Crystal	Symmetry	Functional	Remark	Result
Ca3Te2S	P-3m1	HSE06 with spin–orbit coupling	-	electrical conductivity per relaxation time σ/τ of the undoped material at 900 K 5.4e-05 ×10¹⁸ per Ω m s
germanium selenide	R-3m, No. 166	r²SCAN with spin–orbit coupling	The undoped crystal's own electrons and holes change the coefficient by 10 μV/K or more up to 10¹⁹ per cm³ at 300 K, up to 10²⁰ at 600 K and up to 10²⁰ at 900 K, and the second set's often at heavier doping and lower temperature too. Those values, of which some even have their sign reversed, hang on the gap, and on giving electrons and holes the same relaxation time. r2SCAN usually makes a gap too narrow. HSE06 gives these bands a gap of 0.19 eV	electrical conductivity per relaxation time σ/τ of the undoped material at 300 K 1.3 ×10¹⁸ per Ω m s; electrical conductivity per relaxation time σ/τ of the undoped material at 600 K 5.0 ×10¹⁸ per Ω m s; electrical conductivity per relaxation time σ/τ of the undoped material at 900 K 9.9 ×10¹⁸ per Ω m s
InBiSeS2	P21/m, No. 11	r²SCAN with spin–orbit coupling	The undoped crystal's own electrons and holes change the coefficient by 10 μV/K or more up to 10¹⁸ per cm³ at 900 K, and the second set's often at heavier doping and lower temperature too. Those values hang on the gap, and on giving electrons and holes the same relaxation time. r2SCAN usually makes a gap too narrow. HSE06 gives these bands a gap of 1.35 eV	σ/τ in the direction of maximum conductivity at zero doping and T = 600 K 0.00065 ×10¹⁸ per Ω m s; σ/τ in the direction of maximum conductivity at zero doping and T = 900 K 0.034 ×10¹⁸ per Ω m s; undoped σ/τ along the second-best conducting axis at 600 K 0.00023 ×10¹⁸ per Ω m s; undoped σ/τ along the second-best conducting axis at 900 K 0.012 ×10¹⁸ per Ω m s; undoped electrical conductivity normalised by relaxation time τ (third principal axis, 600 K) 0.00012 ×10¹⁸ per Ω m s; undoped electrical conductivity normalised by relaxation time τ (third principal axis, 900 K) 0.0059 ×10¹⁸ per Ω m s
In2SiS3	P-1, No. 2	r²SCAN with spin–orbit coupling	The undoped crystal's own electrons and holes change the coefficient by 10 μV/K or more up to 10¹⁸ per cm³ at 900 K, and the second set's often at heavier doping and lower temperature too. Those values hang on the gap, and on giving electrons and holes the same relaxation time. r2SCAN usually makes a gap too narrow. HSE06 gives these bands a gap of 1.02 eV	electrical conductivity per relaxation time σ/τ of the undoped material at 600 K 0.0031 ×10¹⁸ per Ω m s; electrical conductivity per relaxation time σ/τ of the undoped material at 900 K 0.071 ×10¹⁸ per Ω m s